Task: estimate the r2SCAN result for Co3Pt2 (space group R-3m, No. 166) (lattice parameters set to Pt2Cu3 values).
Answer: N(E) within ~0.2 eV of E_F 0.838 states/eV per atom, degree of spin polarisation around E_F -61.65 % and highest spin moment of any atom 2.090 Bohr magnetons

Q: What does r2SCAN give for Zn8Ag3Sc (space group P3m1, No. 156)?
A: The ω_p is 3.91 eV, the Fermi-surface rms average of v_F is 5.01 ×10⁵ m/s, the ρ_0 × λ is 17.3 ×10⁻¹⁶ Ω m², the min. plasma freq. is 3.48 eV, the largest principal plasma frequency is 4.65 eV and the resistivity × MFP along the best axis is 13.2 ×10⁻¹⁶ Ω m².

Task: estimate the r2SCAN result for Cs2SO4 (cesium sulfate) (space group Pnma, No. 62).
Answer: shear modulus G 13 GPa and Young's modulus 33 GPa

Task: estimate the a fit to the RPA's screening (on r²SCAN's bands) result for ZnAlON (space group Pca21).
Answer: inverse screening length 1.39 Å⁻¹